Calculated properties

rev-vdW-DF2 gives Zn2RuLu in I4/mmm a volume of 16.1 Å³ per atom.
r²SCAN predicts that the Rh6MgAs4(11-20) surface in P-6m2 (outermost layer Rh, subsurface RhAs) has a work function of 4.79 eV.
TPSS gives Zr3ScIn2Al2 in I4mm a density of states within about 0.4 eV of the Fermi level of 0.751 states/eV per atom.
r²SCAN gives A15 Ti3Ir in Pm-3n a Curie Weiss temperature of 98 K.